Formula & Space group & System & experiment & Functional & Remark & Result \\
\hline
Fr$_3$RhF$_6$ & Fm-3m, no. 225 & - & - & DFT-HSE06 & - & calculated band gap 4.7 eV \\
Na$_6$O(SO$_4$)$_2$ & Fm-3m, no. 225 & - & - & DFT-r2SCAN & - & mean Bader charge (Na) 0.88 e; mean Bader charge (S) 4.07 e; mean Bader charge (O) -1.49 e \\
K$_3$Np$_2$TiS$_6$ & C2/m, no. 12 & - & - & DFT-r2SCAN & - & volume 26 Å³/atom \\
Sc$_2$HfZn$_6$ & P6/mmm, no. 191 & (10-10) surface, 12.9 Å thick film & - & r2SCAN+SOC & - & calculated band gap 0.0 eV \\
Y$_2$Ir$_3$Ge & P6$_3$/mmc, no. 194 & - & - & DFT-r2SCAN & - & unscreened plasma energy of free electrons 3.20 eV; least unscreened plasma energy over polarisations 2.68 eV; lowest plasmon 16.86 eV; sunlight absorbed by an opaque piece 43 %; daylight through a 10 nm film 22 %; width of hyperbolic range 0.00 eV \\
Ag$_4$HgGe$_2$S$_7$ & Cc, no. 9 & - & - & the study of doping limits (r2SCAN, against HSE06's band edges) & - & n-type doping limit below the conduction-band bottom 0.52 eV; p-type doping limit above the valence-band top 0.48 eV \\
a-As$_{35}$Sb$_{31}$Se$_{34}$ & - & - & - & r2SCAN+rVV10 & a learned potential made the glass & harmonic heat capacity (500 K) 0.271 J/(g K); harmonic heat capacity (600 K) 0.272 J/(g K) \\
K3Ga2(PO4)3 & Pna21 & - & - & DFT-HSE06 & - & calculated band gap 5.8 eV \\
Tl$_2$SnGeI$_6$ & P4mm, no. 99 & - & - & r2SCAN+rVV10 & - & field gradient Vzz (Tl) 2.59 ×10²¹ V/m²; field gradient's asymmetry (Tl) 0.24; field gradient Vzz (Sn) -3.34 ×10²¹ V/m²; field gradient's asymmetry (Sn) 0.00; field gradient Vzz (Ge) -5.29 ×10²¹ V/m²; field gradient's asymmetry (Ge) 0.00 \\
Cu2Ta3S6 & Cmc21 & - & - & DFT-r2SCAN & - & electrons per atom (filled shells, Cu 3d) 9.7; band centre from the Fermi level (filled shells, Cu 3d) -2.69 eV; electrons per atom (filled shells, Ta 5d) 4.0; electrons per atom (filled shells, S 3p) 4.6; band centre from the Fermi level (filled shells, S 3p) -4.47 eV \\
Ge$_2$TaNbS$_4$ & P-6m2, no. 187 & - & - & DFT-HSE06 & - & calculated band gap 0.0 eV \\
wurtzite CdSe & P6$_3$mc, no. 186 & [11-20]–[0001] shear strain: +2.25% & unstrained CdSe (wurtzite, P63mc): electron mass 0.13 m_e (300 K) & GAM & - & electron effective mass 0.06 m_e \\
Ba$_2$Fe$_2$OSe$_2$F$_2$ & I4/mmm, no. 139 & 300 K & - & DFT-r2SCAN & - & frequency below which heat is carried in 100 nm grains (50%) 74 cm-1; frequency below which heat is carried in 100 nm grains (90%) 213 cm-1 \\
Li3Mg2USe6 & C2/m & - & - & DFT-r2SCAN & - & field gradient Vzz (Mg) 0.052 ×10²¹ V/m²; field gradient's asymmetry (Mg) 0.39; quadrupole coupling size (Mg) 0.249 MHz; highest NQR line (Mg) 0.073 MHz \\
LaPd$_2$ & Fd-3m, no. 227 & - & - & TPSS & - & density of states within about 0.2 eV of the Fermi level 0.474 states/eV per atom \\
CrBr$_2$ & C2/m, no. 12 & - & - & r2SCAN+U+rVV10 & without LO-TO splitting & highest zone-center phonon 277 cm-1 \\
IrTaO$_4$ & P-42$_1$m, no. 113 & - & - & DFT-r2SCAN & - & shear modulus 91 GPa; Young's modulus 245 GPa \\
Ba2AgZn3 & Fmmm & Au substituting for Ag, 1 in 4 & - & DFT (LDA) & doubtful: it includes the strain energy of another functional's geometry & substitution energy -0.9 eV \\
(SOF$_3$)(BF$_4$) & R3m, no. 160 & (01-12) surface & - & r2SCAN+rVV10 & - & surface energy 0.2 J/m2 \\
Ca$_3$Mo$_2$O$_7$ & Cc, no. 9 & - & - & r2SCAN+U & - & shear modulus 68 GPa; Young's modulus 177 GPa \\
Ba$_2$CaOs$_3$O$_{12}$ & C2, no. 5 & - & - & DFT-r2SCAN & - & nearest neighbours (Os–O) 1.73 Å; nearest neighbours (Ca–O) 2.44 Å; nearest neighbours (Ba–O) 2.51 Å \\
BiCuIO6 & C2/c & - & - & DFT-HSE06 & - & calculated least direct gap 3.18 eV; calculated band gap with spin-orbit coupling 2.89 eV \\
PN$_2$H & P2/c, no. 13 & - & - & r2SCAN shifted to the HSE06 gap & - & refractive index at long wavelengths 1.88; electronic permittivity 3.53; refractive index at 589 nm 1.90; birefringence at long wavelengths 0.055; birefringence at 589 nm 0.057; Abbe number 52 \\
CaLa2Ni9 & R-3m & - & - & DFT-r2SCAN & - & states at the Fermi level 0.56 per eV per atom \\
MgLuAlO$_4$ & R3m, no. 160 & (11-20) surface, 8.4 Å thick film & - & DFT-HSE06 & - & calculated band gap 4.8 eV \\
Y$_8$CP$_3$Se$_4$ & R-3m, no. 166 & - & - & DFT-r2SCAN & - & permittivity at 633 nm (ε1) 5.7; permittivity at 633 nm (ε2) 2.4 \\
La$_5$InGa$_4$ & P4/mmm, no. 123 & - & - & DFT-r2SCAN & metallic, and in good metals electrons carry most of the heat & bulk over shear modulus 2.04; longitudinal sound speed 3.74 km/s; transverse sound speed 2.04 km/s; mean sound speed 2.27 km/s; Debye temperature 224 K; minimum lattice thermal conductivity 0.48 W/(m K) \\
La$_2$ZrRh$_4$Sb$_3$ & P-4m2, no. 115 & neutral vacancy on the Sb sublattice (V$_{\mathrm{Sb}}$) (4-fold site), calculated in a cell of 30 atoms & - & HISS & - & density of states within about 0.4 eV of the Fermi level 0.488 states/eV per atom \\
C$_8$H$_{11}$N$_3$O$_3$S & P-1, no. 2 & - & - & r2SCAN+rVV10 & - & field gradient Vzz (S) 2.58 ×10²¹ V/m²; field gradient's asymmetry (S) 0.45; quadrupole coupling size (S) 4.34 MHz; highest NQR line (S) 2.24 MHz \\
HfRh$_4$Zn$_3$ & R-3m, no. 166 & - & - & DFT-r2SCAN & - & volume 14 Å³/atom \\
huntite-type CeFe3(BO3)4 & - & - & - & r2SCAN+U & - & elastic constant (C11) 323 GPa; elastic constant (C12) 187 GPa; elastic constant (C13) 111 GPa; elastic constant (C33) 201 GPa; elastic constant (C44) 51.2 GPa; elastic constant (C14) 26.0 GPa \\
VPoS2 & C2/m & - & - & r2SCAN+rVV10 & - & net spin moment (with spin-orbit coupling) 1.16 μB per formula unit \\